Calculated properties

With DFT-r2SCAN, we obtain for InLa₆Y in P4/mmm a modulus of rigidity of 18.8 GPa, a Young's modulus (Y) of 46.5 GPa, a Poisson coefficient of 0.24, a volumetric mass density of 6.14 g/cc, an incompressibility K of 29.3 GPa and a universal anisotropy index A^U of 0.59.